## Ga$_2$Cu$_4$Sr$_3$ [#12]
r²SCAN results
Re(ε) at 633 nm: -9.4
imaginary relative permittivity (2nk) at 633 nm: 14

## MgPt6B3 [Cm]
r²SCAN results
Re(ε) at 633 nm: -4.8
imaginary relative permittivity (2nk) at 633 nm: 24

## Ga$_3$IrNi$_2$Hf$_3$ [#189]
r²SCAN results
Re(ε) at 633 nm: 13
imaginary relative permittivity (2nk) at 633 nm: 20

## In7Te [Fm-3m]
r²SCAN results
Re(ε) at 633 nm: -22
imaginary relative permittivity (2nk) at 633 nm: 30